Within r2SCAN meta-GGA, Sc4Al3N7 (space group R3m) is found to have a cell volume (hexagonal axes) of 421.7 Å³ and a number of formula units Z of 3.
Within r2SCAN+rVV10, Si3P4 (space group P-3m1) is found to have a cell volume of 132.0 Å³ and a number of atoms in the cell of 7.
Within r2SCAN meta-GGA, ReB (space group Cmcm) is found to have a unit cell volume of 80.86 Å³ and a number of formula units Z of 4.
Within r2SCAN meta-GGA, CePt5Si (space group P4/mmm) is found to have a volume of the conventional unit cell (7 atoms) of 117.9 Å³.
FeNb6O4 (space group P4/mmm) was studied in DFT (PBEsol), where its unit cell volume (Z = 1) equals 141.9 Å³.
Na2Li2MoO4 (space group C2/m) was studied in CHGNet 0.3.0 (machine-learned potential), where its conventional cell volume (18 atoms) equals 216.3 Å³.
Within r2SCAN+rVV10, Ba2Ni2Ga (space group R-3m) is found to have a unit-cell volume (hexagonal axes) of 419.8 Å³ and a number of formula units Z of 3.
Y4As3N (space group Pm-3m) was studied in vdW-DF2, where its volume of the conventional unit cell (Z = 1) equals 191.8 Å³.
Within r2SCAN meta-GGA, ZrNbAl6 (space group Fm-3m) is found to have a unit-cell volume (32 atoms) of 522.6 Å³.
Cr3Co (space group Pm-3n) was studied in DFT-LDA (remark: doubtful), where its volume of the unit cell (8 atoms) equals 84.68 Å³.
Mg6SnAl (space group P4/mmm) was studied in OFR2, where its unit-cell volume (Z = 1) equals 167.1 Å³.
Within r2SCAN meta-GGA, Nb5Ru (space group P4/mmm) is found to have a conventional cell volume (6 atoms) of 103.1 Å³.